DFT results

Q: What does DFT (r2SCAN) give for monoclinic Ag₈Zn₂Sn in C2/m, #12?
A: The ε′(633 nm) is -15 and the ε″(633 nm) is 19.

Q: What does DFT (r2SCAN) give for Mg2IrSi2 in P4/mbm?
A: The ε′(633 nm) is 9.7 and the ε″(633 nm) is 11.

Q: What does DFT (r2SCAN) give for orthorhombic Tb₄Ni₁₃C₄ in Cmmm, #65?
A: The ε′(633 nm) is -1.4 and the ε″(633 nm) is 20.

Q: What does DFT (r2SCAN) give for tetragonal CaLa₄Pt₄ in I4/m, #87?
A: The ε′(633 nm) is -7.8 and the ε″(633 nm) is 12.

Q: What does DFT (r2SCAN) give for Cu2Ag3Zn7 in P2/m?
A: The ε′(633 nm) is -19 and the ε″(633 nm) is 21.

Q: What does DFT (r2SCAN) give for SrAu3Zn2 in Cmcm?
A: The ε′(633 nm) is -12 and the ε″(633 nm) is 21.

Q: What does r2SCAN+rVV10 give for hexagonal Y₃P₂Te in P6₃/mmc, #194?
A: The ε′(633 nm) is 5.6 and the ε″(633 nm) is 5.0.

Task: estimate the r2SCAN+rVV10 result for BaZnSb2 in Pnma.
Answer: ε′(633 nm) 7.7 and ε″(633 nm) 12

Q: What does DFT (r2SCAN) give for monoclinic TaRh₆Pt₂ in C2/m, #12?
A: The ε′(633 nm) is -19 and the ε″(633 nm) is 31.

Task: estimate the DFT (r2SCAN) result for Sc8Si3Te4S in R-3m.
Answer: ε′(633 nm) 3.9 and ε″(633 nm) 14

Task: estimate the DFT (r2SCAN) result for Ca2AgZn2 in C2/c.
Answer: ε′(633 nm) -14 and ε″(633 nm) 9.6

Q: What does r2SCAN+U give for double perovskite Ba₂NiOsO₆?
A: The ε′(633 nm) is 6.8 and the ε″(633 nm) is 0.44.

Q: What does DFT (r2SCAN) give for tetragonal Ca₅Rh₂Ag in I4/mcm, #140?
A: The ε′(633 nm) is -3.8 and the ε″(633 nm) is 15.

Q: What does DFT (r2SCAN) give for monoclinic La₂Ir₂Cu in C2/c, #15?
A: The ε′(633 nm) is 4.4 and the ε″(633 nm) is 22.

Task: estimate the DFT (r2SCAN) result for Y3Ni4Zn2 in C2/m.
Answer: ε′(633 nm) -3.0 and ε″(633 nm) 18

Q: What does DFT (r2SCAN) give for tetragonal Pt₅AlSn in P4/mmm, #123?
A: The ε′(633 nm) is -4.3 and the ε″(633 nm) is 28.

Task: estimate the DFT (r2SCAN) result for TmMnGe in Pnma.
Answer: ε′(633 nm) 5.2 and ε″(633 nm) 17

Q: What does DFT (r2SCAN) give for MgAg4Al2 in R-3m?
A: The ε′(633 nm) is -13 and the ε″(633 nm) is 17.

Task: estimate the DFT (r2SCAN) result for hexagonal Sc₆NiAl₂ in P-62m, #189.
Answer: ε′(633 nm) -0.51 and ε″(633 nm) 14

Task: estimate the DFT (r2SCAN) result for trigonal ScHf₃N₂ in P-3m1, #164.
Answer: ε′(633 nm) 5.7 and ε″(633 nm) 13

Task: estimate the DFT (r2SCAN) result for tetragonal VFe₆Rh in P4/mmm, #123.
Answer: ε′(633 nm) 0.51 and ε″(633 nm) 28

Q: What does DFT (r2SCAN) give for monoclinic Mg₃Ga₄Al₂ in C2/m, #12?
A: The ε′(633 nm) is 11 and the ε″(633 nm) is 37.

Q: What does DFT (r2SCAN) give for hexagonal MnPtGa in P-62m, #189?
A: The ε′(633 nm) is 3.8 and the ε″(633 nm) is 16.

Task: estimate the DFT (r2SCAN) result for Sc3RhGa12 in P4/mmm.
Answer: ε′(633 nm) -6.8 and ε″(633 nm) 34

Task: estimate the DFT (r2SCAN) result for Ca2PdCu3Ga4 in P-4m2.
Answer: ε′(633 nm) -17 and ε″(633 nm) 14

Q: What does DFT (r2SCAN) give for monoclinic ZrNb₄Mo in C2/m, #12?
A: The ε′(633 nm) is -5.8 and the ε″(633 nm) is 22.

Task: estimate the DFT (r2SCAN) result for hexagonal GdNi₅ in P6/mmm, #191.
Answer: ε′(633 nm) -6.2 and ε″(633 nm) 25

Q: What does r2SCAN+rVV10 give for orthorhombic RhTe₅ in Cmmm, #65?
A: The ε′(633 nm) is -13 and the ε″(633 nm) is 20.

Task: estimate the DFT (r2SCAN) result for hexagonal MoNi₃Pt₃ in P6₃/m, #176.
Answer: ε′(633 nm) -11 and ε″(633 nm) 38

Q: What does DFT (r2SCAN) give for monoclinic Y₂Ru₂Sn in C2/c, #15?
A: The ε′(633 nm) is 2.2 and the ε″(633 nm) is 27.

Task: estimate the DFT (r2SCAN) result for Cr2MnCo in F-43m.
Answer: ε′(633 nm) 13 and ε″(633 nm) 31

Task: estimate the DFT (r2SCAN) result for orthorhombic Ba₃Rh₂Ga₉ in Immm, #71.
Answer: ε′(633 nm) -1.8 and ε″(633 nm) 18